Q: What does r²SCAN+rVV10 give for Ba4MgZnTe2O12 (R-3m)?
A: The unit cell volume (hexagonal axes) is 800.4 Å³ and the number of formula units Z is 3.

Task: estimate the r2SCAN result for monoclinic BiLiO₂ (C2/c).
Answer: unit cell volume 244.2 Å³ and number of atoms in the cell 16

Q: What does r²SCAN+rVV10 give for orthorhombic UGd₃O₄Br₄ (Amm2)?
A: The volume of the conventional unit cell (24 atoms) is 484.6 Å³.

Q: What does r²SCANh give for monoclinic Sn₅HfSr₄O₁₆ (Cm)?
A: The unit-cell volume is 802.4 Å³, the number of formula units Z is 2 and the volume per atom is 15.43 Å³.